First-principles data

LiCa3RuO6 [R-3c, no. 167] | r²SCAN | rms displacement along one axis at 298 K (Li) 0.141 Å | rms displacement along one axis at 298 K (Ca) 0.078 Å | rms displacement along one axis at 298 K (Ru) 0.058 Å | rms displacement along one axis at 298 K (O) 0.090 Å
Tl2SnAs2S6 [P-3, no. 147] | r2SCAN+rVV10 | rms displacement along one axis at 298 K (Tl) 0.199 Å | rms displacement along one axis at 298 K (Sn) 0.111 Å | rms displacement along one axis at 298 K (As) 0.121 Å | rms displacement along one axis at 298 K (S) 0.147 Å
uranium trioxide [P212121, no. 19] | r²SCAN | rms displacement along one axis at 298 K (U) 0.064 Å | rms displacement along one axis at 298 K (O) 0.096 Å
monoclinic ZrO2 [P21/c] | r²SCAN | rms displacement along one axis at 298 K (Zr) 0.054 Å | rms displacement along one axis at 298 K (O) 0.073 Å
BaMg3Sn2 [C2/m, no. 12] | r²SCAN | rms displacement along one axis at 298 K (Ba) 0.117 Å | rms displacement along one axis at 298 K (Mg) 0.121 Å | rms displacement along one axis at 298 K (Sn) 0.106 Å
wurtzite zinc telluride | r2SCAN+rVV10 | rms displacement along one axis at 298 K (Zn) 0.122 Å | rms displacement along one axis at 298 K (Te) 0.104 Å
wurtzite-kesterite copper zinc silicon sulfide | r²SCAN | rms displacement along one axis at 298 K (Cu) 0.116 Å | rms displacement along one axis at 298 K (Zn) 0.102 Å | rms displacement along one axis at 298 K (Si) 0.081 Å | rms displacement along one axis at 298 K (S) 0.087 Å
NiS6F2 [C2/m] | r2SCAN+rVV10 | rms displacement along one axis at 298 K (Ni) 0.128 Å | rms displacement along one axis at 298 K (S) 0.132 Å | rms displacement along one axis at 298 K (F) 0.187 Å
MnCo5Ga4 [P4/mmm, no. 123] | r²SCAN | rms displacement along one axis at 298 K (Mn) 0.061 Å | rms displacement along one axis at 298 K (Co) 0.067 Å | rms displacement along one axis at 298 K (Ga) 0.066 Å
Cs2CoO3 [Cmce] | r2SCAN+U | rms displacement along one axis at 298 K (Cs) 0.142 Å | rms displacement along one axis at 298 K (Co) 0.101 Å | rms displacement along one axis at 298 K (O) 0.133 Å
Sc3GaN [Pm-3m, no. 221] | r²SCAN | rms displacement along one axis at 298 K (Sc) 0.074 Å | rms displacement along one axis at 298 K (Ga) 0.079 Å | rms displacement along one axis at 298 K (N) 0.064 Å
Na2AgF4 [P21/c, no. 14] | r²SCAN | rms displacement along one axis at 298 K (Na) 0.129 Å | rms displacement along one axis at 298 K (Ag) 0.112 Å | rms displacement along one axis at 298 K (F) 0.132 Å